Formula  Space group  Method  Result
Cd2Mg2Sr  I4/mmm, No. 139  r2SCAN+rVV10  volume of the conventional unit cell (Z = 2) 268.8 Å³; volume per atom 26.88 Å³
Hf2O3  C2/m  DFT (r2SCAN)  unit cell volume 257.3 Å³; number of atoms in the cell 20
CdPF6Cl  P1, No. 1  r2SCAN+rVV10  conventional cell volume (Z = 1) 126.3 Å³
Dy2CdS4  Fd-3m  r2SCAN+rVV10  cell volume V (Z = 8) 1401 Å³
RuRh2Pt  I-4m2  DFT-PBEsol  volume of the conventional unit cell 110.4 Å³; number of atoms in the cell 8; volume per atom 13.81 Å³
ZnZr5Sb3  P6_3/mcm, No. 193  DFT (r2SCAN)  unit-cell volume 377.6 Å³; number of formula units Z 2
Sc2C  Fd-3m  DFT (r2SCAN)  volume of the conventional unit cell 848.2 Å³; number of formula units Z 16
Pt4ErSr2Si3  P-4m2, No. 115  DFT-PBEsol  unit-cell volume (10 atoms) 195.3 Å³
WV3C4  Pm-3m, No. 221  PET-MAD-S 1.6 (machine-learned potential)  unit cell volume 75.32 Å³; number of formula units Z 1
KNbO3  Cc  DFT (r2SCAN)  volume of the conventional unit cell (Z = 8) 598.0 Å³; volume per atom 14.95 Å³
GaNb4Se9  P3m1  r2SCAN+rVV10  unit cell volume 413.7 Å³; number of formula units Z 1
Pd2CuAl3  P4/mmm  DFT (r2SCAN)  cell volume V 82.74 Å³; number of atoms in the cell 6; volume per atom 13.79 Å³